PtSiS (#198) was studied in hybrid DFT (HSE06), where its smallest HSE06 direct gap between the first and second conduction bands near the band edge (up to 5 eV) equals 0.12 eV and its limited conduction-band DOS effective mass from HSE06 equals 6.22 m_0.
CdGa2O4 (#62) was studied in hybrid DFT (HSE06), where its smallest HSE06 direct gap between the first and second conduction bands near the band edge (up to 5 eV) equals 2.25 eV.
CdTeI (#12) was studied in hybrid DFT (HSE06), where its smallest HSE06 direct gap between the first and second conduction bands near the band edge (up to 5 eV) equals 1.03 eV.